DFT results

When O on Bi's site in Sr2MgBiSb (Cmc21) is calculated with r²SCAN+rVV10 with HSE06 band edges, the no-phonon line energy for hole trapping by the defect in charge state 0 is 0.79 eV, the Franck-Condon shift d$_{FC}$ for capture of a hole by a center of charge 0 is 0.36 eV, the mean energy of the phonons coupled to hole capture by a centre of charge 0 is 27 meV, the lower bound on the Huang–Rhys factor S for hole capture in charge state 0 is 13.4, the classical barrier for nonradiative hole capture in charge state 0 is 0.14 eV and the vertical emission energy for radiative hole capture by the 0 state is 0.44 eV.
When Ga$_{7}$NiLa$_{2}$ (I4$_{1}$md) is calculated with DFT-r2SCAN, the shortest Ni–Ga bond length is 2.34 Å, the first-neighbor distance r(Ga–Ga) is 2.51 Å and the shortest La–Ga bond length is 3.20 Å.
When amorphous 91.3HfO$_{2}$–8.7Nb$_{2}$O$_{5}$ (mol%) is calculated with r²SCAN+rVV10 (remark: a learned potential made the glass), the high-frequency dielectric constant is 4.54 and the zero-frequency dielectric constant is 21.4.
We ran DFT (LDA) on a Co$_{2}$Sc$_{5}$(001) slab (C2/c) (9.5-Å-thick slab) (remark: doubtful: it includes the strain energy of another functional's geometry) and found that its surface energy per unit area is 1.6 J/m².
When Au$_{4}$Ag$_{2}$Ba$_{3}$ (C2/m) is calculated with DFT-r2SCAN, the elastic stiffness C46 is 2.4 GPa.
When Cr$_{3}$Sr$_{5}$O$_{12}$F (P2$_{1}$) is calculated with r²SCAN+U, the averaged Sr self-IFC is 108 N/m, the averaged Cr self-IFC is 740 N/m, the averaged O self-IFC is 221 N/m and the averaged F self-IFC is 63 N/m.
When PdK$_{2}$As$_{2}$ (Cmcm) is calculated with r²SCAN+rVV10 shifted to the HSE06 gap, the calculated excess of the optical onset over the energy gap is 0.45 eV, the E$_{onset}$ (direct absorption, α = 10/μm) is 2.24 eV, the α at 589 nm (direct transitions only) is 1.4 per μm and the ideal PCE at 0.5 μm absorber thickness (direct transitions only) is 20.2 %.
When AuAgYbSi$_{2}$ (I$\bar{4}$m2) is calculated with DFT-r2SCAN, the 5d orbital population per Au atom (occupied states) is 9.6, the normalized first moment of the occupied Au 5d projected density of states about E$_{F}$ is -5.57 eV, the 3p orbital population per Si atom (occupied states) is 3.1 and the normalized first moment of the occupied Si 3p projected density of states about E$_{F}$ is -3.73 eV.